First-principles data

Formula, Space group, Method, Remark, Magnetic moment [μB per formula unit]
Na2BeVF6, Fm-3m, r2SCAN+U, the magnetic order is undecided, 3.0
Al3CuRh, P3m1, r²SCAN, -, 0.00
Sn2CuCoHf2, I-42d, r²SCAN, -, 0.00
Al2CaGe2, Pnma, r²SCAN, -, 0.00
TiSiS4, I-4, r2SCAN+D4, -, 0.00
defect chalcopyrite Ga2HgSe4, -, r²SCAN, -, 0.00
Pb2Hg2Zr5C2N2, P-3m1, r²SCAN, -, 0.00
GeTe2O6, P21/c, HSE06+D3, -, 0.00
ZnVSrF6, P312, TASK, -, 3.00
MnBaP2O7, P-1, r2SCAN+U, -, 0.00
CuNa2Sb, Cmcm, r2SCAN+rVV10, -, 0.00
Sc4Os2N, Fd-3m, r²SCAN, -, 0.00
La2Na2O2I5, C2/m, r²SCAN, -, 0.00
ThCo2Sn2, P4/nmm, r²SCAN, -, 0.00
HfCs2F6, P-3m1, HSEsol, -, 0.00
VYNa2F8, Cmmm, r2SCAN+U, -, 2.00
GaTeI, Pnnm, r²SCAN, -, 0.00
Al4V5, I4/mmm, r²SCAN, -, 0.00
SbAsO3, Pna21, r2SCAN+rVV10, -, 0.00
CaMg2CrSe4, Fmmm, HSE06, not the ground state, 0.00
HgAgTl2Cl6, C2/m, r2SCAN+rVV10, -, 0.00
VMg3O4, P2/c, PBEsol+U, -, 0.00
K5AuP2, P63/mmc, r2SCAN+rVV10, -, 0.00
PtCo2Zr, P4/mmm, r²SCAN, -, 1.8